Calculated properties

r²SCAN run on Nb3WAl2C2 (space group P3m1), neutral N interstitial, 32-atom cell finished: largest atomic shift in the host crystal = 0.113 angstrom
r²SCAN run on Ca5Ag (space group C2/m), Ag(i) (q = 0) defect, simulation box of 36 atoms finished: largest atomic shift in the host crystal = 0.198 angstrom
r²SCAN run on Ta3Nb2TiC6 (space group P1), C(i) (q = 0) defect, simulation box of 24 atoms finished: largest atomic shift in the host crystal = 0.333 angstrom